Calculated properties

At the DFT-r2SCAN level, Sr₆HoScB₆O₁₈ [R3̄, #148] shows a K/μ of 1.72, a compressional wave velocity of 5.61 km s⁻¹, a transverse wave speed cT of 3.21 km s⁻¹, a vm of 3.57 km s⁻¹, a T_Debye of 457 K and a minimum lattice thermal conductivity κ_min of 1.2 W/mK.